- Li3TbDy2Se6 [C2/m]: DFT (r2SCAN) (remark: 4f levels left out) energy above the convex hull 0.0 meV per atom, density ρ 5.84 g/cm^3
- Hg2MgSSe2 [Cmc21, #36]: r2SCAN+rVV10 highest lattice vibrational frequency 377 cm^-1, highest long-wavelength LO phonon frequency ωLO 377 cm^-1, phonon band center 148 cm^-1, first-moment Debye temperature 284 K, maximum phonon gap 21 cm^-1, vibrational zero-point energy 27.6 meV per atom
- V2AlC [R-3m]: DFT (r2SCAN) number of electrons in occupied 3d states per V atom 3.9, V 3d-band center vs. EF (occupied states) -2.49 eV, number of electrons in occupied 3p states per Al atom 2.3, Al 3p-band center vs. EF (occupied states) -3.30 eV, number of electrons in occupied 2p states per C atom 3.3, C 2p-band center vs. EF (occupied states) -4.56 eV
- Al4Ba2GaSi3 [P-4m2, #115], neutral antisite Ba on the Ga sublattice, 40 atoms/cell: AM05 density of states within about 0.4 eV of the Fermi energy 0.452 states/eV per atom